DFT results

| Compound | Space group | Method | Result |
|---|---|---|---|
| NdMn2Ge9 | C2/c | PBE | unit cell volume (Z = 4) 937.4 Å³; volume per atom 19.53 Å³ |
| Cl2O | No. 141 | rev-vdW-DF2 | unit-cell volume (Z = 8) 502.3 Å³ |
| Be2Pd | No. 139 | r2SCAN | unit cell volume 61.68 Å³; number of formula units Z 2 |
| BiAgSr | No. 187 | r2SCAN | unit cell volume (3 atoms) 93.44 Å³ |
| RuGeSi | P-62m | optB88-vdW | conventional cell volume (9 atoms) 136.6 Å³; volume per atom 15.18 Å³ |
| Hg2CuTi-type GaFeTi2 | - | TM | cell volume V 218.7 Å³; number of formula units Z 4 |
| Cu4CoO5 | No. 156 | PBEsol | unit cell volume (20 atoms) 220.0 Å³ |
| Cs2Se | No. 225 | HSE06 | cell volume V 604.2 Å³; number of formula units Z 4 |
| TbPt2Sn | P63/mmc | r2SCAN | cell volume V 161.6 Å³; number of formula units Z 2 |
| Cu2GaTe2I | I-4m2 | r2SCAN+rVV10 | cell volume V (12 atoms) 323.5 Å³ |
| MoNb3 | No. 71 | r2SCAN | unit cell volume (8 atoms) 138.7 Å³; volume per atom 17.34 Å³ |
| NiPSe | No. 60 | r2SCAN+rVV10 | unit cell volume 410.2 Å³; number of formula units Z 8 |
| Na3As | P63/mmc | PBEsol | unit-cell volume 196.3 Å³; number of atoms in the cell 8 |
| AuLi2Zn | F-43m | HSEsol | cell volume (16 atoms) 231.9 Å³ |
| NaCsS | No. 166 | r2SCAN | unit cell volume (hexagonal axes, 18 atoms) 622.0 Å³; volume per atom 34.56 Å³ |
| Au3Ta | No. 187 | EAM (force field) | volume of the unit cell 70.09 Å³; number of formula units Z 1 |